First-principles data

Crystal & Theory & Interface energy [J/m²] \\
\hline
cobalt monoantimonide/3C-SiC (001) interface & r2SCAN & 1.87 \\
YZn/zinc oxide (0001) interface & r2SCAN & -3.82 \\